r2SCAN+U+rVV10 gives VO(SO₄)·5H₂O in Pmn2₁ a μ_0M of 0.059 T.
r2SCAN gives RhEuF₆ in Fm3̄m a μ_0M of 0.47 T.
r2SCAN+U+rVV10 gives KBaCrCl6 in P-31c a μ_0M of 0.13 T.
r2SCAN+rVV10 gives SrPuH2Cl8 in C2/m a μ_0M of 0.14 T.
r2SCAN gives Pa₂N₂Po in I4/mmm a μ_0M of 0.23 T and a degree of spin polarisation at the Fermi energy of 100 %.
r2SCAN predicts that MgAg₃F₆ in P2₁/c has a μ_0M of 0.087 T.
r2SCAN predicts that PuCeO₅ in C2/c has a μ_0M of 0.21 T.
r2SCAN gives AmSO₅H in P2₁/c a μ_0M of 0.76 T.
r2SCAN+rVV10 predicts that UK₃Rb₂S₆ in C2/m has a μ_0M of 0.032 T and a degree of spin polarisation at the Fermi energy of -99 %.
r2SCAN gives Ni₂Fe₃ in Immm a μ_0M of 2.06 T and a degree of spin polarisation at the Fermi energy of -58 %. In experiments on Fe0.6Ni0.4 (alloy, L1_0, P4/mmm), the saturation magnetisation is 1.847 T (film, partially ordered, alternate monolayer deposition).
r2SCAN+rVV10 predicts that C20H18CoN6O10 in P-1 has a μ_0M of 0.068 T.
r2SCAN gives Ni₂SrBaP₂ in P3̄m1 a μ_0M of 0.023 T and a degree of spin polarisation at the Fermi energy of -27 %.
r2SCAN+U+rVV10 gives WCs₃Cl₈ in Cmc2₁ a μ_0M of 0.030 T.
r2SCAN gives MnRh4Ga5 in P4/mmm a μ_0M of 0.24 T and a degree of spin polarisation at the Fermi energy of 4 %.
r2SCAN+U+rVV10 predicts that Tl3Mn2I8 in C2/m has a μ_0M of 0.20 T and a degree of spin polarisation at the Fermi energy of 54 %.
r2SCAN+rVV10 predicts that C₁₆H₁₀CuN₁₂ in P1̄ has a μ_0M of 0.029 T.